DFT results

- τ-AlMn in P4/mmm: PBEsol unit cell volume 25.86 Å³, number of atoms in the cell 2